Calculated properties

## MgHf$_2$Sn in P4/mmm, no. 123
r2SCAN meta-GGA results
unit-cell volume (Z = 1): 84.56 Å³

## delafossite AgGaO$_2$ in R-3m, no. 166
r2SCAN+rVV10 results
unit-cell volume (hexagonal axes): 142.1 Å³
number of formula units Z: 3